Calculated properties

When TiSn6F16 in C2/c is calculated with r²SCAN+rVV10, the cell volume V (92 atoms) is 1471 Å³.